[MACE-MPA-0 (machine-learned potential)] Si2Ge3C (P3m1): lowest optical phonon at the zone centre (negative if imaginary) = 59.21 cm⁻¹
[r²SCAN] CuAu-ordered CuInTe2: shear modulus = 22 GPa, Young's modulus = 57 GPa [experimental value: CuInTe2 (chalcopyrite, I-42d): Young's modulus = 64 GPa (ultrasound)]
[r2SCAN+U+rVV10] rhombohedral Li2MnBr6 (R-3): electron density of states mass = 3.7 m_e, effective density of conduction states at 300 K = 1.8e+20 per cm³, distance to the next conduction band of its spin = 0.09 eV, distance to the conduction bottom of the other spin = 2.27 eV, hole mass = 1.3 m_e, hole density of states mass = 1.2 m_e
[r2SCAN+rVV10] Ni3S2(10-11) grown on LaBi(100): work of separation = 1.21 J/m², shortest distance across = 2.68 Å, contact potential = 0.861 eV
[r²SCAN] monoclinic La2ScGaO6 (P2_1/c): highest phonon frequency = 690 cm-1, mean phonon frequency = 314 cm-1, Debye temperature of the mean phonon frequency = 603 K, widest phonon gap = 60 cm-1, zero point energy = 58.4 meV/atom, isochoric specific heat at 298 K = 0.413 J/(g K)
[r²SCAN] hexagonal ScAg2Al3 (P6/mmm): density of states within about 0.2 eV of the Fermi level = 0.268 states/eV per atom
[r2SCAN with HSE06 band edges] Rh2O3(II)-type Ga2O3, C-on-O substitution, 8d site (0.15, 0.39, 0.4) (remark: further charges may be stable): zero phonon line (hole capture at charge 0) = 2.69 eV, relaxation energy (hole capture at charge 0) = 1.11 eV, mean phonon energy (hole capture at charge 0) = 61 meV, lower bound on the Huang Rhys factor (hole capture at charge 0) = 18.2, classical barrier to nonradiative capture (hole capture at charge 0) = 0.57 eV, emission peak if radiative (hole capture at charge 0) = 1.58 eV
[r²SCAN] orthorhombic YCo2Zn5 (Immm): width of hyperbolic range = 0.00 eV, mean interband ε2 from 800 to 2500 nm = 53